First-principles data

zincblende BeSe (No. 216) by r2SCAN+rVV10 -> unit cell volume (8 atoms) 136.4 Å³
tetragonal Cs5Rb2Ni2F11 (No. 107) by r2SCAN+U -> volume of the conventional unit cell 806.0 Å³, number of atoms in the cell 40, volume per atom 20.15 Å³
rhombohedral MgZnNI (No. 160) by DFT (PBE) -> unit cell volume (hexagonal axes, 12 atoms) 211.0 Å³, volume per atom 17.58 Å³
tetragonal MnNi2Ir (No. 123) by r2SCAN meta-GGA -> volume of the unit cell 48.56 Å³, number of formula units Z 1